Within r²SCAN, Ni with Re in solid solution (600 K) is found to have a segregation free energy at grain boundaries (ΔF$_{seg}$) of -0.080 eV, a strongest segregation energy of -0.128 eV and a misfit volume ΔV of 4.38 Å³.

Within r2SCAN+rVV10, C8H10K4O13 in C2 is found to have an O 2p electron count per atom (filled states) of 4.8 and a DOS-weighted average of E − E$_{VBM}$ over occupied O 2p states of -3.12 eV.

The (10-12) surface of ScBeSi in P63/mmc was studied in r2SCAN+rVV10, where its E$_{vac}$ − E$_{F}$ equals 4.20 eV.

the Rh/BP (110) interface was studied in r²SCAN, where its interface energy per unit area equals -0.12 J/m2.